Simulation summary

Calculations on Th2CoSi3 (space group Imm2) with r2SCAN+rVV10 yield a total magnetic moment per formula unit of 0.00 μB.